Crystal	Space group	Theory	Remark	Result
AlB3P4	Imm2	DFT-LDA	-	cell volume V (16 atoms) 274.0 Å³
Ag2BaCuIn	I4mm	DFT (PBEsol)	-	cell volume V 234.2 Å³; number of formula units Z 2
delta-NW	P-6m2	PET-OMAD-S (machine-learned potential)	-	cell volume V 20.21 Å³; number of formula units Z 1
Cs4H4O16S3Se	P1	r2SCAN meta-GGA	-	cell volume V (Z = 1) 470.4 Å³
TiPd5Zn	P4/mmm	PET-OMat-S (machine-learned potential)	-	cell volume V (7 atoms) 111.6 Å³; volume per atom 15.94 Å³
Co2Pd3Pt3	Fmmm	PET-OMat-S (machine-learned potential)	-	cell volume V 463.2 Å³; number of atoms in the cell 32; volume per atom 14.48 Å³
ordered Mg0.6Zn0.4Se	I-4m2	vdW-DF-cx	-	cell volume V (20 atoms) 497.8 Å³; volume per atom 24.89 Å³
Cs2Rh2NiS4	Fmmm	r2SCAN meta-GGA	doubtful	cell volume V (Z = 4) 925.9 Å³; volume per atom 25.72 Å³
FeGeS	P2_1/c	r2SCAN meta-GGA	-	cell volume V 167.9 Å³; number of formula units Z 4; volume per atom 13.99 Å³
KO3Cl phase II	R3m	DFT (PBEsol)	-	cell volume V (hexagonal axes, Z = 3) 243.4 Å³; volume per atom 16.23 Å³
CaHI	P4/nmm	r2SCAN+rVV10	-	cell volume V 140.5 Å³; number of formula units Z 2
Ti4Nb2O13	C2/c	r2SCAN meta-GGA	-	cell volume V 834.5 Å³; number of formula units Z 4